{"compound": "NbAu3Zn2", "space_group": "P4/mmm", "method": "DFT-r2SCAN", "shear elastic modulus [GPa]": 37.5, "elastic modulus (E) [GPa]": 104, "Poisson's ratio σ": 0.39, "calculated density [g cm⁻³]": 13.9, "bulk modulus B [GPa]": 152, "elastic anisotropy index Aᵁ": 2.4}
{"compound": "CrB-type nickel monoboride", "method": "DFT-r2SCAN", "phonon energy at which the cumulative resistivity at 77 K reaches 50% of its total [meV]": 22}
{"compound": "orthorhombic SnAl4Se7", "space_group": "Pmn2_1, orthorhombic", "method": "r²SCAN+rVV10", "enthalpy of formation [eV per atom]": -0.90}
{"compound": "tetragonal ordered Cs0.5Na0.5MgAs", "space_group": "P4mm, tetragonal", "method": "DFT-PBEsol", "V/N [Å³ per atom]": 28.3}
{"compound": "monoclinic C9H7NO4Zn", "space_group": "C2/c, monoclinic", "system": "O-site F, Wyckoff position 8f (0.06, 0.1, 0.57)", "method": "r²SCAN+rVV10 with HSE06 band edges", "number of unpaired spins in charge state +1": 0.00, "number of unpaired spins in charge state 0": 1, "number of unpaired spins in charge state -1": 0.00}
{"compound": "tetragonal AlHfC2", "space_group": "P4/mmm, tetragonal", "method": "SevenNet-0 (machine-learned potential)", "lowest zone-center optical phonon frequency (negative if imaginary) [cm-1]": 195.1}
{"compound": "monoclinic Ga3RhZr2", "space_group": "Cm, monoclinic", "method": "DFT-r2SCAN", "volume-normalised absorption cross-section of a small spherical particle in water over 400–700 nm [μm²/μm³]": 13, "volume-normalised absorption cross-section of a small spherical particle in water over 700–1350 nm [μm²/μm³]": 5.5}
{"compound": "ZrTaN", "space_group": "P4/nmm", "method": "Eliashberg theory (on r²SCAN's linear response, with PBEsol's spin-orbit correction)", "r2SCAN electronic specific heat coefficient γ, including any spin-orbit correction [mJ/(mol K²)]": 4.97, "anisotropic Eliashberg T_c (r2SCAN, with any spin-orbit correction) [K]": 5.0, "electron-phonon coupling constant": 0.53, "isotropic Migdal–Eliashberg critical temperature [K]": 2.1, "relative width of the superconducting gap distribution on the Fermi surface in r2SCAN, with any spin-orbit coupling correction [%]": 165, "clean-limit London penetration depth (r2SCAN, with any spin-orbit correction) [nm]": 48}
{"compound": "Cu2CoTeO6", "space_group": "I212121", "method": "DFT-HSE06", "net spin moment [Bohr magnetons per atom]": 0.00}
{"compound": "tetragonal Nb3Si2(100)/cubic hafnium nitride (100)", "method": "r²SCAN+rVV10", "ideal work of separation [J/m2]": 2.73, "minimum interfacial distance [Å]": 2.22, "Φ(Nb3Si2) − Φ(HfN) [eV]": 1.27}
{"compound": "orthorhombic MnDyB4(010) surface", "space_group": "Pbam, orthorhombic", "system": "outermost layer 2 B, subsurface Dy", "method": "DFT-r2SCAN", "direction-averaged surface stress (tensile positive) [N/m]": 0.8}
{"compound": "tetragonal Rh2NiMn", "space_group": "I-4m2, tetragonal", "method": "DFT-r2SCAN", "Drude plasma energy ħΩ_p [eV]": 3.82, "rms Fermi velocity ⟨v_F²⟩^(1/2) [×10⁵ m/s]": 2.78, "ρ_0 × λ [×10⁻¹⁶ Ω m²]": 11.1, "lowest free-carrier plasma energy [eV]": 2.58, "plasma frequency along the direction where it is highest [eV]": 4.30, "best-axis ρλ [×10⁻¹⁶ Ω m²]": 9.07}
{"compound": "tetragonal TaInSr2O6", "space_group": "I4/m, tetragonal", "system": "free holes", "method": "r²SCAN + SOC", "absolute Seebeck coefficient S(T = 300 K) at doping level N = 1e+18 cm⁻³ [μV/K]": 774, "absolute Seebeck coefficient S(T = 300 K) at doping level N = 1e+19 cm⁻³ [μV/K]": 576, "absolute Seebeck coefficient S(T = 300 K) at doping level N = 1e+20 cm⁻³ [μV/K]": 378, "absolute Seebeck coefficient S(T = 300 K) at doping level N = 1e+21 cm⁻³ [μV/K]": 186}
{"compound": "monoclinic LiNa2K3TeO6", "space_group": "Cc, monoclinic", "method": "DFT-r2SCAN", "remark": "signs depend on the cell's orientation", "piezoelectric stress coefficient e11 [C/m2]": -0.26, "piezoelectric stress coefficient e12 [C/m2]": -0.08, "piezoelectric stress coefficient e13 [C/m2]": -0.03, "piezoelectric stress coefficient e15 [C/m2]": 0.05, "piezoelectric stress coefficient e24 [C/m2]": -0.07, "piezoelectric stress coefficient e26 [C/m2]": -0.18}
{"compound": "triclinic CuC5NH3I4", "space_group": "P-1, triclinic", "method": "r²SCAN+rVV10", "computed minimum direct energy gap [eV]": 1.29, "computed E_g^SOC [eV]": 1.17}
{"compound": "ScAlN2", "space_group": "P-4m2", "system": "at 1.5 GPa", "method": "PET-MAD-S 1.6 (machine-learned potential)", "direction-averaged lattice contribution to the thermal conductivity at 300 K [W/(m·K)]": 92.01, "300 K lattice thermal conductivity (LTC) transverse to the c axis [W/(m·K)]": 103.8, "lattice thermal conductivity in the c direction at 300 K [W/(m·K)]": 68.45, "directionally averaged lattice thermal conductivity at 300 K without isotope scattering [W/(m·K)]": 92.08}
{"compound": "LaMgB3O7", "space_group": "Cmme", "method": "DFT-HSE06", "computed bandgap [eV]": 6.10}
{"compound": "rhombohedral CuYO3", "space_group": "R-3c, rhombohedral", "system": "-0.8% (0001) biaxial strain", "method": "DFT-r2SCAN", "(0001) out-of-plane strain [%]": 0.773}
{"compound": "laitakarite (Bi4Se3)", "system": "-4.5% uniaxial strain parallel to [1-100]", "method": "MACE-MPA-0+D3(BJ) (machine-learned potential)", "lowest zone-center optical phonon frequency (negative if imaginary) [cm-1]": 32.68}
{"compound": "rhombohedral SrB2PtO6", "space_group": "R-3, rhombohedral", "system": "-3.6% (0001) biaxial strain", "method": "HSE06+BSE", "photon energy of the first optically allowed exciton resonance [eV]": 3.842}
{"compound": "cubic AuBa2P", "space_group": "Fm-3m, cubic", "system": "temperature: 600, bands: hse06, carriers: electrons, doping: 19", "method": "r²SCAN's bands fitted to HSE06's (with spin-orbit coupling)", "E_CBM − E_VBM of the bands used (HSE06+SOC) [eV]": 0.97}
{"compound": "monoclinic ZrPbCl6", "space_group": "C2/m, monoclinic", "method": "r²SCAN+rVV10 shifted to the HSE06 gap", "E_onset (direct absorption, α = 1/μm) [eV]": 4.09, "computed onset–gap separation (E_onset − E_gap) [eV]": 0.03, "E_onset (direct absorption, α = 10/μm) [eV]": 4.18, "absorption coefficient at 589 nm from direct transitions [per μm]": 0.00, "ideal solar cell efficiency for a 0.5 μm thick absorber with direct absorption only [%]": 0.0}
{"compound": "cubic Co3Mn3Si2", "space_group": "Pn-3m, cubic", "method": "DFT-r2SCAN", "shear elastic modulus [GPa]": 125, "elastic modulus (E) [GPa]": 309}
{"compound": "monoclinic SnCaLi2GeTe4", "space_group": "Cm, monoclinic", "method": "r²SCANh", "net spin moment [Bohr magnetons per atom]": 0.00}